When FeBr$_{2}$·4H$_{2}$O [No. 14] is calculated with hybrid DFT (HSE06), the size of the largest magnetic moment inside any iron atomic sphere is 3.47 μB.
We ran PBEsol+DMFT on Fe4Co5 [I4/mmm] and found that its long-time d-shell moment in the paramagnet (maximum over sites) is 2.231 μB and its maximum short-time (τ = 0) d-shell moment is 2.580 μB.
We ran DFT (r2SCAN) on TiO$_{2}$(B) (for T = 600 K) and found that its lattice contribution to the thermal conductivity along a within one grain of size 100 nm is 3.2 W/(m·K), its lattice thermal conductivity along the b axis within a single 100 nm grain is 4.5 W/(m·K) and its c-axis κ$_{ph}$ within one 100 nm crystallite is 3.2 W/(m·K).
We ran r2SCAN+rVV10 with HSE06 band edges on orthorhombic RuAs$_{2}$(010) on top of rhombohedral InSe(0001) and found that its VBO (film − the substrate) is -0.14 eV and its CBO (film − the substrate) is -0.27 eV.
We ran r2SCAN+rVV10 on TaSbSe$_{4}$ [No. 12] and found that its unscreened Drude plasma energy is 1.93 eV, its minimum Drude plasma frequency over polarization directions is 0.67 eV, its energy of the lowest plasmon mode is 19.01 eV, its solar absorptance at zero transmittance is 59 % and its bandwidth of hyperbolic dispersion is 0.02 eV.
When ZnPd$_{2}$Ti [No. 59] is calculated with DFT (r2SCAN), the principal EFG component V$_{zz}$ at the Ti site is 0.65 ×10²¹ V/m², the Ti quadrupolar asymmetry parameter η$_{Q}$ is 0.70, the abs(C$_{Q}$) for Ti is 3.90 MHz, the highest ν$_{NQR}$(Ti) is 0.793 MHz, the principal EFG component V$_{zz}$ at the Pd site is 2.49 ×10²¹ V/m² and the Pd quadrupolar asymmetry parameter η$_{Q}$ is 0.46.
When PtPd$_{2}$Hf [No. 139] is calculated with DFT (r2SCAN), the 5d-projected electron count per Hf site in the occupied bands is 2.8, the hafnium 5d band centre (filled states only, Fermi level at zero) is -3.08 eV, the 4d-projected electron count per Pd site in the occupied bands is 9.2, the palladium 4d band centre (filled states only, Fermi level at zero) is -2.98 eV, the 5d-projected electron count per Pt site in the occupied bands is 9.0 and the platinum 5d band centre (filled states only, Fermi level at zero) is -3.30 eV.
We ran DFT (r2SCAN) on the (10-17) surface of Ca2SeS [R-3m] (ending in half a plane of Se over Ca) and found that its perpendicular relaxation of the outermost selenium atoms away from the slab's central plane is 0.11 Å.
When GeVO$_{4}$ [No. 65] is calculated with r2SCAN+U, the closest Ge–O contact distance is 1.87 Å and the closest V–O contact distance is 1.91 Å.
We ran DFT (r2SCAN) on Ba4PdTi2O10 [Cmce] (at 600 K) and found that its frequency ω at which the normalized cumulative κ$_{L}$ of 100 nm grains reaches 50% is 72 cm^-1 and its frequency ω at which the normalized cumulative κ$_{L}$ of 100 nm grains reaches 90% is 463 cm^-1.
We ran PBE0 on Al on Sc's site next to N on O's site in cubic Sc2O3 [Ia-3] and found that its binding energy (> 0 is attractive) for ($\mathrm{Al_{Sc}}$-$\mathrm{N_{O}}$)$^{4+}$ formed from $\mathrm{Al_{Sc}}^{0}$ + $\mathrm{N_{O}}^{4+}$ is 0.87 eV, its binding energy (> 0 is attractive) for ($\mathrm{Al_{Sc}}$-$\mathrm{N_{O}}$)$^{2+}$ formed from $\mathrm{Al_{Sc}}^{0}$ + $\mathrm{N_{O}}^{2+}$ is 0.65 eV, its binding energy (> 0 is attractive) for ($\mathrm{Al_{Sc}}$-$\mathrm{N_{O}}$)$^{0}$ formed from $\mathrm{Al_{Sc}}^{0}$ + $\mathrm{N_{O}}^{0}$ is 0.14 eV and its binding energy (> 0 is attractive) for ($\mathrm{Al_{Sc}}$-$\mathrm{N_{O}}$)$^{-}$ formed from $\mathrm{Al_{Sc}}^{0}$ + $\mathrm{N_{O}}^{-}$ is -0.11 eV.
When C$_{7}$H$_{6}$CuMo$_{2}$N$_{4}$O$_{7}$ [No. 2] is calculated with r2SCAN+rVV10, the in-plane electron mass is 31 m_0, the m$_{e}$* (DOS) is 11 m_0, the conduction-band effective DOS at 300 K is 8.6e+20 cm⁻³, the ΔE to next CB (same spin) is 0.01 eV, the m$_{h}$* is 43 m_0 and the hole DOS mass m$_{dh}$ is 16 m_0.
We ran SevenNet-0 (machine-learned potential) on Ru2CoNi2Al3 [R3m] (remark: without LO-TO splitting) and found that its highest phonon wavenumber at q = 0 (without LO–TO splitting) is 311 cm^-1.
We ran SevenNet-0 (machine-learned potential) on AuPd$_{2}$V [No. 166] and found that its Hill-averaged shear modulus G$_{H}$ is 34.56 GPa, its VRH-averaged elastic modulus E is 96.34 GPa, its total energy with respect to the P4/mmm structure is 58.31 meV per atom, its ν (Hill average) is 0.394, its polycrystalline P-wave velocity is 4.003 km s⁻¹ and its transverse wave speed c$_{T}$ in a polycrystalline solid is 1.676 km s⁻¹.
When the (211) surface of Ba3BiO [Pm-3m] is calculated with r2SCAN+rVV10, the surface energy σ is 0.49 J/m².
When Pb$_{2}$Cs$_{3}$P$_{7}$O$_{21}$ [No. 2] is calculated with DFT (r2SCAN), the 3p-projected electron count per P site in the occupied bands is 1.2, the P 3p-band center vs. VBM (occupied states) is -5.83 eV, the 2p-projected electron count per O site in the occupied bands is 5.0 and the O 2p-band center vs. VBM (occupied states) is -3.10 eV.